First-principles data

r2SCAN meta-GGA run on SrPd₄As₂ [P4₂/mnm, no. 136] finished: V/N = 17.9 A^3/atom
r2SCAN+rVV10 run on MgInTeI [R3m] finished: V/N = 36.6 A^3/atom